AuMn$_5$Ti$_6$ (Immm) was studied in r²SCAN, where its N(E$_F$) equals 0.90 per eV per atom. Within r²SCAN, Zn$_2$AuSc$_3$ (P4/mmm) is found to have a N(E$_F$) of 0.66 per eV per atom. Al$_3$Pt$_{12}$Nb (P4/mmm) was studied in r²SCAN, where its N(E$_F$) equals 0.45 per eV per atom. Within r2SCAN+U, MnIO$_2$ (R$\bar{3}$m) is found to have a N(E$_F$) of 0.27 per eV per atom.